crystal; symmetry; theory; density-of-states mass of the holes in HSE06 [mₑ]
Zn₂SnSiP₄; I-4, No. 82; HSE06 with spin-orbit coupling where it matters, at 300 K; 0.78
GaAlSb2; R3m; HSE06 with spin-orbit coupling where it matters, at 300 K; 0.46